DFT results

| compound | theory | remark | out-of-plane electronic dielectric constant of the film |
|---|---|---|---|
| Fm-3m MgO(100) on P63mc MoN(10-10) | r²SCAN+rVV10 | this method missed its lab check | 3.02 |
| AlF₃(101̄4) on a Pt(110) substrate | r²SCAN+rVV10 | this method missed its lab check | 1.99 |